Q: What does r²SCAN give for La3Sc (space group Imm2)?
A: The volume of the unit cell is 275.0 Å³, the number of atoms in the cell is 8 and the volume per atom is 34.38 Å³.

Q: What does MACE-MPA-0 (machine-learned potential) give for BaSnO2S (space group P4/mmm)?
A: The volume of the unit cell is 92.78 Å³, the number of atoms in the cell is 5 and the volume per atom is 18.56 Å³.

Task: estimate the LDA+SOC result for Rh2CuPb (space group Fm-3m).
Answer: volume of the unit cell (Z = 4) 234.8 Å³

Q: What does SevenNet-l3i5 (machine-learned potential) give for tetragonal barium metatantalate (space group P4/mmm, No. 123)?
A: The volume of the unit cell is 130.9 Å³, the number of formula units Z is 1 and the volume per atom is 14.55 Å³.

Q: What does PET-MAD-S 1.6 (machine-learned potential) give for rhombohedral Cd₃BeSe₄ (space group R3m, No. 160)?
A: The volume of the unit cell (hexagonal axes) is 619.7 Å³, the number of atoms in the cell is 24 and the volume per atom is 25.82 Å³.

Task: estimate the GGA-PBEsol result for Ga4NSb3 (space group P3m1).
Answer: volume of the unit cell (Z = 1) 192.3 Å³ and volume per atom 24.04 Å³

Q: What does AM05 give for CuNiGe4 (space group R-3m)?
A: The volume of the unit cell (hexagonal axes, 18 atoms) is 287.2 Å³ and the volume per atom is 15.95 Å³.

Task: estimate the r²SCAN result for Pd2Si (space group P-62m).
Answer: volume of the unit cell 127.8 Å³ and number of atoms in the cell 9